DFT results

| compound | space group | functional | result |
|---|---|---|---|
| orthorhombic perovskite scandium aluminate | - | DFT-HSE06 | cell volume (20 atoms) 185.0 Å³ |
| YFe3 | R-3m | BEEF-vdW | cell volume (hexagonal axes, Z = 9) 565.6 Å³ |
| CeAgGe | P63mc | DFT-r2SCAN | cell volume (6 atoms) 138.9 Å³ |
| AgAu$_2$Al$_2$ | P$\bar{1}$, #2 | DFT-r2SCAN | cell volume (Z = 2) 169.1 Å³; volume per atom 16.91 Å³ |
| AuBi$_2$As | R$\bar{3}$m, #166 | r²SCAN+rVV10 | cell volume (hexagonal axes) 307.4 Å³; number of atoms in the cell 12; volume per atom 25.62 Å³ |
| Ba$_4$CaPdSi$_8$B$_4$O$_{28}$ | Fmm2, #42 | DFT-r2SCAN | cell volume 2445 Å³; number of atoms in the cell 184 |
| antimony sulfobromide | Pnma, #62 | r²SCAN+rVV10 | cell volume (12 atoms) 321.5 Å³; volume per atom 26.79 Å³ |
| CaThF$_6$ | P$\bar{6}$, #174 | PBE0 | cell volume 120.6 Å³; number of formula units Z 1 |
| BaAg$_2$SnS$_2$Se$_2$ | C2, #5 | DFT-PBEsol | cell volume 411.3 Å³; number of formula units Z 2 |
| Sn4SSeTe2 | C2/m, no. 12 | DFT-PBE | cell volume 470.5 Å³; number of atoms in the cell 16; volume per atom 29.41 Å³ |
| C$_{16}$H$_4$Br$_4$N$_4$ | P$\bar{1}$, #2 | PET-MAD-S 1.6+D3(BJ) (machine-learned potential) | cell volume (28 atoms) 381.9 Å³; volume per atom 13.64 Å³ |
| Cd3Hg2S5 | I-4m2 | DFT-PBEsol | cell volume 499.1 Å³; number of formula units Z 2 |
| La$_6$ThO$_{10}$(O$_2$) | P2/m, #10 | DFT-r2SCAN | cell volume (19 atoms) 311.4 Å³ |
| Ta$_4$GeSiC$_2$ | P$\bar{6}$m2, #187 | DFT-r2SCAN | cell volume 111.5 Å³; number of formula units Z 1 |
| La2PTe | R3m | r²SCAN+rVV10 | cell volume (hexagonal axes, 12 atoms) 368.4 Å³; volume per atom 30.70 Å³ |
| NbMoCu6 | P4/mmm | SOGGA | cell volume 100.6 Å³; number of formula units Z 1; volume per atom 12.57 Å³ |
| SrAu2AgGe | Imm2 | PET-MAD-S 1.6 (machine-learned potential) | cell volume 222.0 Å³; number of atoms in the cell 10 |
| Mg$_4$Cu$_3$ZnGe$_4$ | P$\bar{4}$3m, #215 | r²SCAN+rVV10 | cell volume (12 atoms) 204.8 Å³ |
| Na5Li | P-62m | DFT-r2SCAN | cell volume 209.7 Å³; number of formula units Z 1; volume per atom 34.95 Å³ |
| Mg$_7$Al$_{22}$O$_{40}$ | Cm, #8 | DFT-r2SCAN | cell volume (138 atoms) 1292 Å³ |
| In$_3$AlPSb$_3$ | Amm2, #38 | PET-MAD-S 1.6+D3(BJ) (machine-learned potential) | cell volume 489.9 Å³; number of atoms in the cell 16 |
| SrCrMoO$_6$ | Cm, #8 | MACE-MPA-0 (machine-learned potential) | cell volume (18 atoms) 316.7 Å³ |
| Rb$_4$K$_4$Hg$_3$CdTe$_4$ | P4mm, #99 | r²SCAN+rVV10 | cell volume 584.0 Å³; number of formula units Z 1 |
| Ta$_3$Pd | Pm$\bar{3}$n, #223 | DFT-PBEsol | cell volume (Z = 2) 135.5 Å³ |